Calculated properties

[r2SCAN] tetragonal Hf₅IrZn₄ [P4/mmm], 193Ir Mössbauer spectrum: iridium isomer shift referenced to metallic iridium = 1.64 mm/s
[r2SCAN] orthorhombic Y₃IrSe₂ [Fddd], 193Ir Mössbauer spectrum: iridium isomer shift referenced to metallic iridium = 3.33 mm/s
[r2SCAN] rhombohedral IrPt₃ [R3̄m], 193Ir Mössbauer spectrum: iridium isomer shift referenced to metallic iridium = -0.34 mm/s
[r2SCAN] trigonal La₆Ir₂Pt [P3̄1m], 193Ir Mössbauer spectrum: iridium isomer shift referenced to metallic iridium = 3.78 mm/s
[r2SCAN] Y3IrZn3 [C2/m], 193Ir Mössbauer spectrum: iridium isomer shift referenced to metallic iridium = 1.65 mm/s
[r2SCAN] ScTiIr2 [P4/mmm], 193Ir Mössbauer spectrum: iridium isomer shift referenced to metallic iridium = 1.29 mm/s
[r2SCAN] orthorhombic Ca₂CoIrN₂ [Pmmm], 193Ir Mössbauer spectrum: iridium isomer shift referenced to metallic iridium = 1.72 mm/s